Calculated properties

compound & symmetry & method & calculated smallest direct gap [eV] \\
\hline
wurtzite SiGe & P63mc & MN15-L & 1.223 \\